monoclinic La3NiPt in #11 by r2SCAN → net spin moment (with spin-orbit coupling) 0.13 μB per formula unit
monoclinic Co3Sn5Ge in #12 by r2SCAN → net spin moment (with spin-orbit coupling) 1.87 μB per formula unit
trigonal La9Sn3N2 in #164 by r2SCAN → net spin moment (with spin-orbit coupling) 3.17 μB per formula unit
Ni4Sb in Imma by r2SCAN → net spin moment (with spin-orbit coupling) 1.60 μB per formula unit
triclinic MoNi3Pt in #2 by r2SCAN → net spin moment (with spin-orbit coupling) 0.90 μB per formula unit